DFT results

Calculations on Bi(TeO3)F (Pca2_1) with DFT-r2SCAN yield an electronic dielectric constant of 4.60, a lattice contribution to the static dielectric constant of 29.4, a refractive index n of 2.15, a birefringence Δn of 0.089, a reflectance in the transparent region below the gap of 0.133 and an electronic polarizability volume of 11.9 Å³ per formula unit. With DFT-r2SCAN, we obtain for SrGaS3 (C2) a ΔH_f of -1.42 eV atom⁻¹.